1. KBaBi (P63/mmc, No. 194): r²SCAN+rVV10 Bi 6p PDOS per atom integrated over occupied states 4.9, Bi 6p-band center vs. VBM (occupied states) -1.50 eV